stannite Cu2S4SiZn (I-42m) by r²SCAN+SOC -> intrinsic Seebeck coefficient at 900 K -622 uV/K
Ba-Pb compound BaPb (Cmcm) by r²SCAN+SOC (remark: The undoped crystal's own electrons and holes change the coefficient by 10 μV/K or more up to 10²¹ per cm³ at 300 K, up to 10²¹ at 600 K and up to 10²¹ at 900 K, and the second set's often at heavier doping and lower temperature too. Those values, of which some even have their sign reversed, hang on the overlap, and on giving electrons and holes the same relaxation time. r2SCAN can close a real gap. HSE06 gives these bands no gap) -> undoped thermopower at room temperature with ∇T along a 2 uV/K, undoped thermopower at 600 K with ∇T along a 8 uV/K, undoped thermopower at 900 K with ∇T along a 14 uV/K, S_b (undoped, 300 K) -40 uV/K, S_b (undoped, 600 K) -84 uV/K, S_b (undoped, 900 K) -118 uV/K
CdPSbSn (I212121) by HSE06+SOC -> Seebeck coefficient S_c of the undoped material at room temperature -385 uV/K, Seebeck coefficient S_c of the undoped material at 600 K -205 uV/K, Seebeck coefficient S_c of the undoped material at 900 K -150 uV/K
Nb2Co2InSb (I-42d) by HSE06+SOC -> undoped thermopower at 600 K with ∇T along a 364 uV/K, undoped thermopower at 900 K with ∇T along a 214 uV/K, Seebeck coefficient S_c of the undoped material at 600 K -413 uV/K, Seebeck coefficient S_c of the undoped material at 900 K -383 uV/K
SrAs (strontium arsenide) (P-62m) by HSE06+SOC -> undoped thermopower at room temperature with ∇T along a 231 uV/K, undoped thermopower at 600 K with ∇T along a 198 uV/K, undoped thermopower at 900 K with ∇T along a 205 uV/K, Seebeck coefficient S_c of the undoped material at room temperature -735 uV/K, Seebeck coefficient S_c of the undoped material at 600 K -449 uV/K, Seebeck coefficient S_c of the undoped material at 900 K -362 uV/K
SrCa2PN (P4/mmm) by r²SCAN+SOC (remark: The undoped crystal's own electrons and holes change the coefficient by 10 μV/K or more up to 10¹⁸ per cm³ at 900 K, and the second set's often at heavier doping and lower temperature too. Those values hang on the gap, and on giving electrons and holes the same relaxation time. r2SCAN usually makes a gap too narrow. HSE06 gives these bands a gap of 1.17 eV) -> intrinsic Seebeck coefficient at 600 K -114 uV/K, intrinsic Seebeck coefficient at 900 K -98 uV/K
TaS4 (tantalum sulfide) (C2/c) by r²SCAN+SOC (remark: The undoped crystal's own electrons and holes change the coefficient by 10 μV/K or more up to 10¹⁸ per cm³ at 600 K and up to 10¹⁹ at 900 K, and the second set's often at heavier doping and lower temperature too. Those values hang on the gap, and on giving electrons and holes the same relaxation time. r2SCAN usually makes a gap too narrow. HSE06 gives these bands a gap of 1.29 eV) -> Seebeck coefficient S of the undoped material in its most conductive direction at 600 K 641 uV/K, Seebeck coefficient S of the undoped material in its most conductive direction at 900 K 498 uV/K, Seebeck coefficient S of the undoped material at 600 K along the axis of second-highest conductivity -697 uV/K, Seebeck coefficient S of the undoped material at 900 K along the axis of second-highest conductivity -533 uV/K, Seebeck coeff. (intrinsic, 3rd most conductive direction, 600 K) 179 uV/K, Seebeck coeff. (intrinsic, 3rd most conductive direction, 900 K) 84 uV/K
CdSeTeZn (R3m) by r²SCAN+SOC -> intrinsic Seebeck coefficient at 600 K -512 uV/K, intrinsic Seebeck coefficient at 900 K -360 uV/K
WP2 (Cmc21) by r²SCAN+SOC (remark: The undoped crystal's own electrons and holes change the coefficient by 10 μV/K or more up to 10²¹ per cm³ at 300 K, up to 10²¹ at 600 K and up to 10²¹ at 900 K, and the second set's often at heavier doping and lower temperature too. Those values hang on the overlap, and on giving electrons and holes the same relaxation time. r2SCAN can close a real gap. HSE06 gives these bands no gap) -> intrinsic Seebeck coefficient at room temperature 2 uV/K, intrinsic Seebeck coefficient at 600 K 1 uV/K, intrinsic Seebeck coefficient at 900 K 0 uV/K
AlCu2InSSe3 (P1) by HSE06+SOC -> Seebeck coefficient S of the undoped material in its most conductive direction at 900 K -584 uV/K, Seebeck coefficient S of the undoped material at 900 K along the axis of second-highest conductivity -599 uV/K, Seebeck coeff. (intrinsic, 3rd most conductive direction, 900 K) -594 uV/K
Nd-Ag-Pb compound NdAgPb (P63mc) by DFT-HSE06 -> intrinsic Seebeck coefficient at room temperature -17 uV/K, intrinsic Seebeck coefficient at 600 K -26 uV/K, intrinsic Seebeck coefficient at 900 K -29 uV/K
alpha-GaGeTe by HSE06+SOC -> intrinsic Seebeck coefficient at 600 K -94 uV/K, intrinsic Seebeck coefficient at 900 K -107 uV/K
S9Sb8Se3 (P-1) by r²SCAN+SOC (remark: The undoped crystal's own electrons and holes change the coefficient by 10 μV/K or more up to 10¹⁸ per cm³ at 900 K, and the second set's often at heavier doping and lower temperature too. Those values hang on the gap, and on giving electrons and holes the same relaxation time. r2SCAN usually makes a gap too narrow. In the DFT code and without spin-orbit coupling, HSE06 gives these bands a gap of 1.68 eV) -> intrinsic Seebeck coefficient at 600 K -645 uV/K, intrinsic Seebeck coefficient at 900 K -486 uV/K
Ag5BiSe4 (silver bismuth selenide) (Immm) by r²SCAN+SOC (remark: The undoped crystal's own electrons and holes change the coefficient by 10 μV/K or more up to 10¹⁹ per cm³ at 300 K, up to 10²⁰ at 600 K and up to 10²⁰ at 900 K, and the second set's often at heavier doping and lower temperature too. Those values, of which some even have their sign reversed, hang on the gap, and on giving electrons and holes the same relaxation time. r2SCAN usually makes a gap too narrow. HSE06 gives these bands a gap of 0.43 eV) -> undoped thermopower at room temperature with ∇T along a 20 uV/K, undoped thermopower at 600 K with ∇T along a 13 uV/K, undoped thermopower at 900 K with ∇T along a -1 uV/K, S_b (undoped, 300 K) -118 uV/K, S_b (undoped, 600 K) -50 uV/K, S_b (undoped, 900 K) -52 uV/K
SrCaSn2Te4 (strontium calcium tin telluride) (P2/m) by r²SCAN+SOC -> intrinsic Seebeck coefficient at 900 K -33 uV/K
Zn3Sb2 (zinc antimonide) (C2/m) by r²SCAN+SOC (remark: The undoped crystal's own electrons and holes change the coefficient by 10 μV/K or more up to 10²⁰ per cm³ at 300 K, up to 10²⁰ at 600 K and up to 10²⁰ at 900 K, and the second set's often at heavier doping and lower temperature too. Those values, of which some even have their sign reversed, hang on the overlap, and on giving electrons and holes the same relaxation time. r2SCAN can close a real gap. HSE06 gives these bands no gap) -> intrinsic Seebeck coefficient at room temperature -28 uV/K, intrinsic Seebeck coefficient at 600 K -35 uV/K, intrinsic Seebeck coefficient at 900 K -42 uV/K
Mg2Rh5BeB2 (magnesium rhodium beryllium boride) (P4/mbm) by r²SCAN+SOC (remark: The undoped crystal's own electrons and holes change the coefficient by 10 μV/K or more up to 10²¹ per cm³ at 300 K, up to 10²¹ at 600 K and up to 10²¹ at 900 K, and the second set's often at heavier doping and lower temperature too. Those values hang on the overlap, and on giving electrons and holes the same relaxation time. r2SCAN can close a real gap) -> intrinsic Seebeck coefficient at room temperature 1 uV/K, intrinsic Seebeck coefficient at 600 K 4 uV/K, intrinsic Seebeck coefficient at 900 K 7 uV/K
Ge3SnTe4 (Pmn21) by r²SCAN+SOC (remark: The undoped crystal's own electrons and holes change the coefficient by 10 μV/K or more up to 10¹⁸ per cm³ at 600 K and up to 10¹⁹ at 900 K, and the second set's often at heavier doping and lower temperature too. Those values hang on the gap, and on giving electrons and holes the same relaxation time. r2SCAN usually makes a gap too narrow. HSE06 gives these bands a gap of 0.64 eV) -> intrinsic Seebeck coefficient at room temperature 330 uV/K, intrinsic Seebeck coefficient at 600 K 201 uV/K, intrinsic Seebeck coefficient at 900 K 127 uV/K
Ag2HgSeSiTe3 (Cm) by r²SCAN+SOC (remark: The undoped crystal's own electrons and holes change the coefficient by 10 μV/K or more up to 10¹⁸ per cm³ at 600 K and up to 10¹⁹ at 900 K, and the second set's often at heavier doping and lower temperature too. Those values, of which some even have their sign reversed, hang on the gap, and on giving electrons and holes the same relaxation time. r2SCAN usually makes a gap too narrow. HSE06 gives these bands a gap of 0.83 eV) -> intrinsic Seebeck coefficient at room temperature -226 uV/K, intrinsic Seebeck coefficient at 600 K -191 uV/K, intrinsic Seebeck coefficient at 900 K -174 uV/K
SrInAlTe4 (strontium indium aluminum telluride) (P4/nbm) by r²SCAN+SOC (remark: The undoped crystal's own electrons and holes change the coefficient by 10 μV/K or more up to 10¹⁸ per cm³ at 900 K, and the second set's often at heavier doping and lower temperature too. Those values hang on the gap, and on giving electrons and holes the same relaxation time. r2SCAN usually makes a gap too narrow. HSE06 gives these bands a gap of 1.27 eV) -> intrinsic Seebeck coefficient at 600 K -507 uV/K, intrinsic Seebeck coefficient at 900 K -379 uV/K
CdGaSSb (R3m) by HSE06+SOC -> intrinsic Seebeck coefficient at 600 K -93 uV/K, intrinsic Seebeck coefficient at 900 K -89 uV/K
Ag5AsF2O4 (Amm2) by HSE06+SOC -> intrinsic Seebeck coefficient at 600 K -637 uV/K, intrinsic Seebeck coefficient at 900 K -432 uV/K
Sb3ScTe6 (R-3m) by HSE06+SOC -> undoped thermopower at 600 K with ∇T along a -222 uV/K, undoped thermopower at 900 K with ∇T along a -183 uV/K, Seebeck coefficient S_c of the undoped material at 600 K 802 uV/K, Seebeck coefficient S_c of the undoped material at 900 K 544 uV/K
As4Si2Sr3 (C2/c) by HSE06+SOC -> intrinsic Seebeck coefficient at 900 K -470 uV/K